DFT-r2SCAN predicts that ScZrAg6 (space group C2/m, monoclinic) has an unsigned quadrupole coupling constant (QCC) of Zr of 23.5 MHz and a maximum zirconium nuclear quadrupole resonance (NQR) frequency of 7.05 MHz. r²SCAN+rVV10 predicts that C17H15ClO3S (space group P-1) has an unsigned quadrupole coupling constant (QCC) of Cl of 68.3 MHz and a maximum chlorine nuclear quadrupole resonance (NQR) frequency of 34.2 MHz. DFT-r2SCAN predicts that ScMgZn (space group P63/mmc) has an unsigned quadrupole coupling constant (QCC) of Mg of 0.285 MHz, a maximum magnesium nuclear quadrupole resonance (NQR) frequency of 0.086 MHz, a zz component of the Zn electric-field-gradient tensor in its principal axis system of -0.34 ×10²¹ V/m², a (Vxx − Vyy)/Vzz at the Zn site of 0.00, an unsigned quadrupole coupling constant (QCC) of Zn of 1.00 MHz and a maximum zinc nuclear quadrupole resonance (NQR) frequency of 0.300 MHz. r²SCAN+U predicts that Ag2CuCoO4 (space group P2/m, monoclinic) has an unsigned quadrupole coupling constant (QCC) of Co of 14.8 MHz and a maximum cobalt nuclear quadrupole resonance (NQR) frequency of 3.13 MHz. r²SCAN+U predicts that lithium cobalt phosphate (space group C2/c, monoclinic) has an unsigned quadrupole coupling constant (QCC) of Co of 84.8 MHz, a maximum cobalt nuclear quadrupole resonance (NQR) frequency of 16.2 MHz, a zz component of the P electric-field-gradient tensor in its principal axis system of -1.16 ×10²¹ V/m² and a (Vxx − Vyy)/Vzz at the P site of 0.94. DFT-r2SCAN gives LaPdGa2Ge (space group Imm2) an unsigned quadrupole coupling constant (QCC) of Pd of 80.9 MHz, a maximum palladium nuclear quadrupole resonance (NQR) frequency of 23.6 MHz, a zz component of the Ge electric-field-gradient tensor in its principal axis system of -6.13 ×10²¹ V/m², a (Vxx − Vyy)/Vzz at the Ge site of 0.46, an unsigned quadrupole coupling constant (QCC) of Ge of 29.0 MHz and a maximum germanium nuclear quadrupole resonance (NQR) frequency of 4.76 MHz. DFT-r2SCAN predicts that CrZr2S4 (space group C2/m) has an unsigned quadrupole coupling constant (QCC) of Zr of 13.8 MHz and a maximum zirconium nuclear quadrupole resonance (NQR) frequency of 4.13 MHz. DFT-r2SCAN predicts that Sc2TiNi3 (space group Immm, orthorhombic) has an unsigned quadrupole coupling constant (QCC) of Ti of 14.0 MHz and a maximum titanium nuclear quadrupole resonance (NQR) frequency of 2.92 MHz. DFT-r2SCAN gives ordered Rb0.5K0.5LiS (space group P4mm, tetragonal) an unsigned quadrupole coupling constant (QCC) of K of 1.74 MHz, a maximum potassium nuclear quadrupole resonance (NQR) frequency of 0.869 MHz, a zz component of the Li electric-field-gradient tensor in its principal axis system of 0.085 ×10²¹ V/m², a (Vxx − Vyy)/Vzz at the Li site of 0.23, an unsigned quadrupole coupling constant (QCC) of Li of 0.083 MHz and a maximum lithium nuclear quadrupole resonance (NQR) frequency of 0.042 MHz. r²SCAN+U predicts that CaMnSiO4(OH) (space group P2_12_12_1, orthorhombic) has an unsigned quadrupole coupling constant (QCC) of Mn of 7.54 MHz, a maximum manganese nuclear quadrupole resonance (NQR) frequency of 2.01 MHz, a zz component of the H electric-field-gradient tensor in its principal axis system of 1.99 ×10²¹ V/m², a (Vxx − Vyy)/Vzz at the H site of 0.02, an unsigned quadrupole coupling constant (QCC) of H of 0.137 MHz and a maximum hydrogen nuclear quadrupole resonance (NQR) frequency of 0.104 MHz. DFT-r2SCAN predicts that La2InAl2 (space group P4/mbm, tetragonal) has an unsigned quadrupole coupling constant (QCC) of In of 64.5 MHz, a maximum indium nuclear quadrupole resonance (NQR) frequency of 10.8 MHz, a zz component of the Al electric-field-gradient tensor in its principal axis system of -2.51 ×10²¹ V/m², a (Vxx − Vyy)/Vzz at the Al site of 0.97, an unsigned quadrupole coupling constant (QCC) of Al of 8.90 MHz and a maximum aluminum nuclear quadrupole resonance (NQR) frequency of 2.37 MHz. DFT-r2SCAN predicts that CrMnFe (space group P-3m1) has an unsigned quadrupole coupling constant (QCC) of Mn of 10.1 MHz, a maximum manganese nuclear quadrupole resonance (NQR) frequency of 3.04 MHz, a zz component of the Fe electric-field-gradient tensor in its principal axis system of 2.69 ×10²¹ V/m² and a (Vxx − Vyy)/Vzz at the Fe site of 0.00. DFT-r2SCAN predicts that filled β-Mn-type Mo3Ni2N has an unsigned quadrupole coupling constant (QCC) of Ni of 1.46 MHz, a maximum nickel nuclear quadrupole resonance (NQR) frequency of 0.729 MHz, a zz component of the N electric-field-gradient tensor in its principal axis system of 0.19 ×10²¹ V/m², a (Vxx − Vyy)/Vzz at the N site of 0.00, an unsigned quadrupole coupling constant (QCC) of N of 0.093 MHz and a maximum nitrogen nuclear quadrupole resonance (NQR) frequency of 0.070 MHz. DFT-r2SCAN predicts that CaPdPtAl5 (space group Imm2, orthorhombic) has an unsigned quadrupole coupling constant (QCC) of Pd of 24.2 MHz and a maximum palladium nuclear quadrupole resonance (NQR) frequency of 6.48 MHz. DFT-r2SCAN gives Rh2SnBi (space group P-6m2, hexagonal) an unsigned quadrupole coupling constant (QCC) of Bi of 204 MHz and a maximum bismuth nuclear quadrupole resonance (NQR) frequency of 34.0 MHz. DFT-r2SCAN gives TiNbZn4 (space group Pmmm, orthorhombic) an unsigned quadrupole coupling constant (QCC) of Nb of 151 MHz and a maximum niobium nuclear quadrupole resonance (NQR) frequency of 25.1 MHz.